{"formula": "Sc2TaS5", "sg": "P-1", "xc": "r²SCAN+rVV10", "cell volume (16 atoms) [Å³]": 328.0, "volume per atom [Å³]": 20.50}
{"formula": "Ga₃B₃N₄P₂", "sg": "P3m1, trigonal", "xc": "rev-vdW-DF2", "cell volume (12 atoms) [Å³]": 143.4}
{"formula": "CaSn₂F₆", "sg": "P1̄, triclinic", "xc": "r²SCAN+rVV10", "cell volume [Å³]": 287.5, "number of formula units Z": 2}
{"formula": "ZnSn₂Se₃", "sg": "Immm, orthorhombic", "xc": "DFT-PBEsol", "cell volume (12 atoms) [Å³]": 284.4}
{"formula": "chalcopyrite copper aluminum sulfide", "xc": "PET-OMAD-S (machine-learned potential)", "cell volume (16 atoms) [Å³]": 288.8}
{"formula": "Cr₈Ru₅", "sg": "R3̄m, rhombohedral", "xc": "SevenNet-l3i5 (machine-learned potential)", "cell volume (hexagonal axes, 39 atoms) [Å³]": 506.0}
{"formula": "Pb₂HfTiO₆", "sg": "I4/m, tetragonal", "xc": "DFT-PBE", "cell volume [Å³]": 264.3, "number of atoms in the cell": 20}
{"formula": "Fe₂Si (diiron silicide)", "sg": "Cmcm, orthorhombic", "xc": "DFT-r2SCAN", "cell volume [Å³]": 136.7, "number of formula units Z": 4}
{"formula": "1T-HfS2", "sg": "P-3m1", "xc": "r²SCAN+rVV10", "cell volume [Å³]": 67.11, "number of atoms in the cell": 3}
{"formula": "BaTaO₃", "sg": "Pm3̄m, cubic", "xc": "DFT-HSE06", "cell volume (5 atoms) [Å³]": 67.99}
{"formula": "skutterudite iridium triarsenide", "xc": "HSE06+D3", "cell volume (32 atoms) [Å³]": 589.1}
{"formula": "Hf₃ZnAl₂", "sg": "P4/mmm, tetragonal", "xc": "r²SCAN+rVV10+SOC", "cell volume [Å³]": 108.5, "number of atoms in the cell": 6, "volume per atom [Å³]": 18.08}